Within r²SCAN+rVV10, LuIrIn (P-62m) is found to have a transport spin polarisation P_t (negative for minority spin) of 0.0 %, a square root of the Fermi-surface average of v_F² of 3.91 10⁵ m/s, a smallest principal value of the plasma frequency tensor of 2.69 eV, a ρλ figure of merit of 19.2 10⁻¹⁶ Ω m², a ρ × λ (best axis) of 12.2 10⁻¹⁶ Ω m² and a resistivity scaling figure of merit ρ_0 × λ (worst axis) of 26.9 10⁻¹⁶ Ω m².